cubic ZnAuMgY (space group F-43m), 197Au Mössbauer spectrum
functional: r²SCAN
quadrupole splitting (QS) at the Au site: 0.00 mm/s

cubic Au2Na6O (space group Fm-3m), 197Au Mössbauer spectrum
functional: r²SCAN
quadrupole splitting (QS) at the Au site: 0.00 mm/s

MgCuAuIn (space group F-43m), 197Au Mössbauer spectrum
functional: r²SCAN
quadrupole splitting (QS) at the Au site: 0.00 mm/s

cubic GaAuLaCa (space group F-43m), 197Au Mössbauer spectrum
functional: r²SCAN
quadrupole splitting (QS) at the Au site: 0.00 mm/s